Within r2SCAN, Rh₂Se₃ [#163] is found to have a Rh 4d PDOS per atom integrated over occupied states of 8.0, a centre of gravity of the occupied Rh 4d states with respect to the Fermi energy of -2.66 eV, a Se 4p PDOS per atom integrated over occupied states of 4.3 and a centre of gravity of the occupied Se 4p states with respect to the Fermi energy of -3.75 eV.